According to DFT-LDA, a barium atom occupying a rubidium lattice site in monoclinic Au1 K1 Rb1 Sb1 [P2₁/m] (1 in 8) has a calculated largest energy gap near the Fermi level of 0.789 eV and a calculated energy gap between occupied and unoccupied states of 0.000 eV. At the hybrid DFT (HSE06) level, a phosphorus atom occupying a silicon lattice site in triclinic ordered CaZr₀.₅Ti₀.₅SiO₅ [P1̄] (remark: further charges may be stable) shows a (0/1+) CTL above the VBM of 4.00 eV and a (0/1+) CTL below the CBM of 1.01 eV. At the DFT (r2SCAN) level, trigonal C13 O4 Zr15(0001) surface [P3̄m1] shows a surface energy γ of 0.09 J/m². At the r²SCAN+rVV10 level, triclinic C₁₀H₂₈Cl₂N₂O₂S₂ [P1̄] shows a mh* (9° from b) of 2.0 m_0, a hole effective mass at 13° from the normal to the bc plane of 14 m_0 and a hole effective mass at 3° from the normal to the ab plane of 38 m_0. According to DFT (r2SCAN), Y2Sn3Sb [I41/amd] has a ΔEf of -0.71 eV per atom. At the r²SCAN+U level, monoclinic Li1 O13 P3 V3 [P2₁/m] shows an energy above the convex hull of 34 meV atom⁻¹ and a ρ of 3.20 g/cm3. At the r²SCAN+rVV10 level, CsCu2Sc3Te6 [C2/m] shows a volume per atom of 29.0 Å^3/atom. At the hybrid DFT (HSE06) level, monoclinic Pt1 S1 Se1 [P2₁/m] shows an electronic part of the relative permittivity (εel) of 15.1, a refractive index of 3.88, a birefringence magnitude of 1.148, a reflectance R (hν < Eg) of 0.348 and an electronic polarisability of 11.9 Å³ per formula unit. At the PET-OMAD-S (machine-learned potential) level, tetragonal Ag1 Cd1 Cu1 [I4mm] (remark: doubtful: it relaxed to a cell whose proportions differ from the given one's by over 8%) shows a K0 of 104 GPa. At the HISS level, C4H4N8 [P21/c] shows a calculated minimum direct energy gap of 3.944 eV. According to r²SCAN+rVV10, the (100) surface of Tl2SnTeSe4 [I4/mcm] has an E_vac − E_VBM of 5.15 eV. According to DFT (r2SCAN), amorphous Fe73P18Hf9 (remark: a learned potential made the glass) has a harmonic specific heat at 100 K of 0.213 J/(g K), a harmonic specific heat at 150 K of 0.287 J/(g K), a harmonic specific heat at 200 K of 0.327 J/(g K), a harmonic specific heat at 250 K of 0.350 J/(g K), a harmonic specific heat at 300 K of 0.363 J/(g K) and a harmonic specific heat at 400 K of 0.378 J/(g K).